BiSb2Te3 [P-3m1], (0001) surface, ending in Te over Bi
functional: r2SCAN+rVV10
E_surf: 0.16 J/m²

(101̄2)-oriented Cd3 Cu2 I18 Mg5 surface [No. 150]
functional: r2SCAN+rVV10
E_surf: 0.17 J/m²

(1 1 0)-oriented C1 Ga1 Ti3 surface [No. 221]
functional: DFT-r2SCAN
E_surf: 2.41 J/m²

(101̄0)-oriented Mn3 Se6 Si2 surface [No. 163]
functional: DFT-r2SCAN
E_surf: 0.41 J/m²